{"formula": "Sr3Co2O8", "sg": "R-3m", "xc": "DFT (r2SCAN)", "unit cell volume (hexagonal axes) [Å³]": 526.1, "number of formula units Z": 3}
{"formula": "Cs₄RbI₅", "sg": "I4/mmm", "xc": "r²SCAN+rVV10", "unit cell volume [Å³]": 1101, "number of formula units Z": 2}
{"formula": "Ni₂NbSi", "sg": "I4/mmm", "xc": "DFT (r2SCAN)", "cell volume V [Å³]": 208.8, "number of formula units Z": 4, "volume per atom [Å³]": 13.05}
{"formula": "ScZrPt", "sg": "P4/nmm", "xc": "DFT (r2SCAN)", "unit cell volume [Å³]": 134.3, "number of atoms in the cell": 6, "volume per atom [Å³]": 22.38}
{"formula": "Cd₃Hg₃Se₂S₄", "sg": "Cm", "xc": "PET-OMAD-S (machine-learned potential)", "unit cell volume [Å³]": 626.7, "number of atoms in the cell": 24, "volume per atom [Å³]": 26.11}
{"formula": "B2 OsSi", "xc": "DFT-PBE", "unit cell volume [Å³]": 25.80, "number of atoms in the cell": 2, "volume per atom [Å³]": 12.90}
{"formula": "V₅Rh₆Ni", "sg": "Immm", "xc": "DFT-PBEsol", "unit cell volume (24 atoms) [Å³]": 311.0}
{"formula": "LiZnP", "sg": "F4̄3m", "xc": "hybrid DFT (HSE06)", "unit cell volume [Å³]": 188.3, "number of formula units Z": 4}
{"formula": "Pu2ZnGa3", "sg": "R-3m", "xc": "PET-OMat-S (machine-learned potential)", "unit-cell volume (hexagonal axes, 18 atoms) [Å³]": 347.1}
{"formula": "SnGe3Te4", "sg": "Cm", "xc": "PET-OMat-S (machine-learned potential)", "unit cell volume [Å³]": 474.6, "number of formula units Z": 2}
{"formula": "C15 ZrZn2", "sg": "Fd-3m", "xc": "DFT (r2SCAN)", "cell volume (24 atoms) [Å³]": 397.7, "volume per atom [Å³]": 16.57}
{"formula": "MnCuInAl", "sg": "P4mm", "xc": "SevenNet-0 (machine-learned potential)", "unit cell volume [Å³]": 60.60, "number of atoms in the cell": 4, "volume per atom [Å³]": 15.15}